Simulation summary

At the PET-OMat, harmonic, on a structure that the potential relaxed and DFT didn't level, BaY₃InSi₂ (Pm) shows an upper edge divided by lower edge of the lowest-frequency gap in the phonon spectrum computed with a machine-learning force field (1 without a gap) of 1.15, a zero-point energy from a machine-learned potential of 26.2 meV/atom and a vibrational contribution to the entropy at T = 298 K (ML potential) of 273.7 J/(mol K).
At the a learned potential, harmonic, on a structure that the potential relaxed and DFT didn't level, Cs₂ZrCl₄F₂ (C2/m) shows an upper edge divided by lower edge of the lowest-frequency gap in the phonon spectrum computed with a machine-learning force field (1 without a gap) of 1.07, a zero-point energy from a machine-learned potential of 30.5 meV/atom and a vibrational contribution to the entropy at T = 298 K (ML potential) of 360.0 J/(mol K).